Simulation summary

Within r2SCAN+rVV10, glassy zinc indium tungsten oxide (In/(Zn+In+W) = 0.31, W/(Zn+In+W) = 0.19) (remark: a learned potential made the glass) is found to have a Cahill-Pohl minimum thermal conductivity at 300 K of 0.79 W/(m K), a Cahill-Pohl minimum thermal conductivity at high temperature of 0.86 W/(m K), a longitudinal speed of sound of 4.25 km/s and a transverse speed of sound of 2.17 km/s.
glassy titanium lanthanum niobium oxide (La/(Ti+La+Nb) = 0.32, Nb/(Ti+La+Nb) = 0.2) was studied in r2SCAN+rVV10 (remark: a learned potential made the glass), where its Cahill-Pohl minimum thermal conductivity at 300 K equals 0.93 W/(m K), its Cahill-Pohl minimum thermal conductivity at high temperature equals 1.0 W/(m K), its longitudinal speed of sound equals 5.21 km/s and its transverse speed of sound equals 2.67 km/s.
glassy Si0.589C0.333N0.078:H (10 at.% H, density 2.502 g/cm³) was studied in r2SCAN+rVV10 (remark: a learned potential made the glass), where its Cahill-Pohl minimum thermal conductivity at 300 K equals 1.4 W/(m K), its Cahill-Pohl minimum thermal conductivity at high temperature equals 2.0 W/(m K), its longitudinal speed of sound equals 8.98 km/s and its transverse speed of sound equals 5.55 km/s.
amorphous Si61K30Mg9 oxide was studied in r2SCAN+rVV10 (remark: a learned potential made the glass; the cells have voids), where its Cahill-Pohl minimum thermal conductivity at 300 K equals 0.83 W/(m K), its Cahill-Pohl minimum thermal conductivity at high temperature equals 0.91 W/(m K), its longitudinal speed of sound equals 4.82 km/s and its transverse speed of sound equals 2.78 km/s.
Within r2SCAN+rVV10, glassy aluminum phosphorus oxide (P/(Al+P) = 0.29) (remark: a learned potential made the glass) is found to have a Cahill-Pohl minimum thermal conductivity at 300 K of 1.3 W/(m K), a Cahill-Pohl minimum thermal conductivity at high temperature of 1.6 W/(m K), a longitudinal speed of sound of 6.96 km/s and a transverse speed of sound of 3.96 km/s.
Within r2SCAN+rVV10, glassy silicon phosphorus oxide (P/(Si+P) = 0.17) (remark: a learned potential made the glass) is found to have a Cahill-Pohl minimum thermal conductivity at 300 K of 1.0 W/(m K), a Cahill-Pohl minimum thermal conductivity at high temperature of 1.1 W/(m K), a longitudinal speed of sound of 5.47 km/s and a transverse speed of sound of 3.27 km/s.
Within r2SCAN+rVV10, glassy lanthanum tantalum aluminum oxide (Ta/(La+Ta+Al) = 0.31, Al/(La+Ta+Al) = 0.25) (remark: a learned potential made the glass) is found to have a Cahill-Pohl minimum thermal conductivity at 300 K of 0.83 W/(m K), a Cahill-Pohl minimum thermal conductivity at high temperature of 0.91 W/(m K), a longitudinal speed of sound of 4.64 km/s and a transverse speed of sound of 2.42 km/s.
Within r2SCAN+rVV10, glassy silicon barium oxide (Ba/(Si+Ba) = 0.17) (remark: a learned potential made the glass) is found to have a Cahill-Pohl minimum thermal conductivity at 300 K of 0.83 W/(m K), a Cahill-Pohl minimum thermal conductivity at high temperature of 0.91 W/(m K), a longitudinal speed of sound of 4.61 km/s and a transverse speed of sound of 2.72 km/s.